First-principles data

Within PBEsol, UCo2Ni2Sn (Imm2) (+2.4% biaxial strain in the (100) plane) (remark: doubtful: the average over energy may be far from the value at the Fermi level itself, and can even change the other way) is found to have a density of states within about 0.2 eV of the Fermi level of 1.226 states/eV per atom. The (111) facet of AlTa3N4 (Pm-3m) (outermost layer AlTa3, subsurface 4 N and, on the other side, outermost layer 4 N, subsurface AlTa3) was studied in r2SCAN, where its mean tensile surface stress averaged over directions equals 0.8 N/m. dilanthanum tricarbide (I-43d) was studied in r2SCAN, where its interband ε2 (3 eV) equals 3.7 and its interband ε2 (5 eV) equals 6.3. SrY2S3 (Immm) was studied in r2SCAN, where its plasma frequency equals 4.97 eV, its rms Fermi velocity equals 7.90 ×10⁵ m/s, its resistivity times mean free path equals 16.0 ×10⁻¹⁶ Ω m², its lowest plasma frequency equals 4.37 eV, its highest plasma frequency equals 5.32 eV and its resistivity times mean free path along best axis equals 13.7 ×10⁻¹⁶ Ω m². Within r2SCAN, V2CoIr (P4/mmm) is found to have a volume of 12.7 Å³/atom. P6_3/mmc GaSe(0001)/R3m Sb2TeSe2(0001) was studied in r2SCAN+rVV10, where its work of separation equals 0.236 J/m² and its shortest distance across equals 3.67 Å. LuOsB4 (Pbam) was studied in r2SCAN, where its unscreened plasma energy of free electrons equals 3.05 eV, its least unscreened plasma energy over polarisations equals 2.76 eV, its lowest plasmon equals 22.48 eV, its sunlight absorbed by an opaque piece equals 55 %, its daylight through a 10 nm film equals 34 % and its width of hyperbolic range equals 0.00 eV. Na2Mg2FeH8 (Pbam) was studied in r2SCAN, where its computed band gap equals 2.36 eV.